First-principles data

La3GaOS5 in Pnma
functional: r2SCAN
average LO phonon energy: 37 meV

MgHgS2 in I-42d
functional: r2SCAN
average LO phonon energy: 26 meV

monoclinic Sn₃S₄ in C2/m
functional: r2SCAN+rVV10 and r2SCAN
average LO phonon energy: 25 meV

monoclinic AgZnGaS₃ in Cm
functional: r2SCAN
average LO phonon energy: 39 meV